DFT results

At the r2SCAN+rVV10 shifted to the HSE06 gap level, C16H13NO2S in Cc shows a lowest photon energy with direct absorption coefficient α_dir ≥ 1 μm⁻¹ of 3.21 eV, a calculated E_onset − E_g of 0.10 eV, a lowest photon energy with direct absorption coefficient α_dir ≥ 10 μm⁻¹ of 3.35 eV, an absorption coefficient at 589 nm from direct transitions of 0.00 per μm and a theoretical maximum power conversion efficiency of a 0.5 μm thick solar cell from direct absorption of 2.6 %.